Calculated properties

PBEsol+D3(BJ) predicts that antiperovskite Sr<sub>3</sub>PbO has a unit cell volume of 128.8 Å³ and a number of atoms in the cell of 5.
r2SCAN predicts that Zr<sub>2</sub>GeSiSbTe (#115) has a unit cell volume of 263.6 Å³, a number of formula units Z of 2 and a volume per atom of 21.97 Å³.
PBE gives ScCu2 (I4/mmm) a unit cell volume (Z = 2) of 91.66 Å³.
PBEsol gives LaLiSTe (R-3m) a unit cell volume (hexagonal axes) of 641.2 Å³ and a number of atoms in the cell of 24.
r2SCAN gives La<sub>2</sub>O<sub>2</sub>Se (lanthanum oxyselenide) (#164) a unit cell volume (5 atoms) of 104.0 Å³ and a volume per atom of 20.81 Å³.
optB88-vdW predicts that CaFCl (P4/nmm) has a unit cell volume of 103.5 Å³, a number of atoms in the cell of 6 and a volume per atom of 17.25 Å³.
PET-MAD-S 1.6 (machine-learned potential) predicts that Y<sub>2</sub>Pd<sub>2</sub>Cu<sub>3</sub> (#12) has a unit cell volume of 245.4 Å³ and a number of atoms in the cell of 14.
SevenNet-0 (machine-learned potential) gives VNbO<sub>4</sub> (#65) a unit cell volume of 140.6 Å³, a number of formula units Z of 2 and a volume per atom of 11.72 Å³.
PBEsol predicts that A15 V<sub>3</sub>Ge (#223) has a unit cell volume of 104.2 Å³ and a number of atoms in the cell of 8.
PET-MAD-S 1.6 (machine-learned potential) predicts that Mg<sub>2</sub>Cd<sub>5</sub>Te<sub>7</sub> (#160) has a unit cell volume (hexagonal axes) of 1459 Å³, a number of formula units Z of 3 and a volume per atom of 34.75 Å³.
r2SCAN+rVV10 predicts that RbAuCl3 (P21/c) has a unit cell volume of 569.8 Å³ and a number of atoms in the cell of 20.
PBE0 gives PtAlO<sub>4</sub> (#109) a unit cell volume of 234.0 Å³ and a number of atoms in the cell of 24.
LDA gives Be<sub>2</sub>BiI (#156) a unit cell volume of 97.48 Å³ and a number of formula units Z of 1.
PBE gives Cr2SeTe (P3m1) (remark: not the ground state) a unit cell volume of 79.70 Å³ and a number of formula units Z of 1.
r2SCAN+rVV10 gives C<sub>6</sub>H<sub>8</sub>FeN<sub>4</sub>O<sub>3</sub> (#2) a unit cell volume (Z = 2) of 436.5 Å³.
r2SCAN gives Mg<sub>4</sub>In<sub>14</sub>Sb<sub>17</sub> (#8) a unit cell volume (Z = 2) of 2401 Å³.
vdW-DF3-opt2 predicts that cadmium thiogallate (CdGa<sub>2</sub>S<sub>4</sub>) has a unit cell volume of 314.2 Å³ and a number of formula units Z of 2.
LDA gives Heusler MnCo<sub>2</sub>Sn a unit cell volume of 199.8 Å³ and a number of atoms in the cell of 16.
r2SCAN predicts that Co<sub>4</sub>GaSe<sub>8</sub> (#216) has a unit cell volume (52 atoms) of 1016 Å³ and a volume per atom of 19.53 Å³.
SevenNet-0 (machine-learned potential) gives V3P2Se3 (P-62m) a unit cell volume (Z = 1) of 140.6 Å³.
r2SCAN gives L12 VIr<sub>3</sub> a unit cell volume (4 atoms) of 55.29 Å³.
r2SCAN predicts that L12 Pd<sub>3</sub>Sn has a unit cell volume (Z = 1) of 64.07 Å³.
r2SCAN gives TiSi (Fm-3m) a unit cell volume of 131.8 Å³ and a number of atoms in the cell of 8.
r2SCAN predicts that SrAg<sub>2</sub>Se<sub>2</sub> (#166) has a unit cell volume (hexagonal axes) of 361.1 Å³ and a number of formula units Z of 3.
PBEsol gives InLaCuGa<sub>2</sub> (#119) a unit cell volume of 200.3 Å³ and a number of formula units Z of 2.
PBE predicts that InBSbAs (P3m1) has a unit cell volume of 94.80 Å³ and a number of formula units Z of 1.
LDA gives Ce<sub>2</sub>STeH<sub>2</sub> (#164) a unit cell volume of 105.4 Å³ and a number of atoms in the cell of 6.
SevenNet-0 (machine-learned potential) predicts that WMoIr2Co4 (Amm2) has a unit cell volume of 205.1 Å³ and a number of formula units Z of 2.
r2SCAN predicts that LaFe<sub>4</sub>Si<sub>2</sub> (#166) has a unit cell volume (hexagonal axes, 42 atoms) of 658.6 Å³ and a volume per atom of 15.68 Å³.
r2SCAN predicts that PaNi<sub>2</sub>Ga (#225) has a unit cell volume of 252.6 Å³ and a number of formula units Z of 4.
r2SCAN predicts that TiTaMoCo (#44) (remark: doubtful) has a unit cell volume (8 atoms) of 122.6 Å³.
PBE gives MgSnN2 (P3m1) a unit cell volume (Z = 1) of 57.83 Å³.